Computed values

Calculations on BaBiO5V [No. 2] with r²SCAN yield an elastic stiffness constant C24 of 6.8 GPa, an elastic stiffness constant C25 of 3.3 GPa, an elastic stiffness constant C26 of -20.2 GPa, an elastic stiffness constant C34 of -12.0 GPa, an elastic stiffness constant C35 of 12.6 GPa and an elastic stiffness constant C36 of 19.5 GPa.
With r²SCAN, we obtain for the Si(2p) photoemission peak of S2Si [No. 14] (reference: silicon, in space group 227) a core-electron binding energy (CEBE) measured from the VB top of 100.10 eV, a core-level shift of 1.31 eV, a ΔBE (initial-state contribution) of 0.48 eV and a core-hole screening contribution to the binding energy shift of 0.84 eV.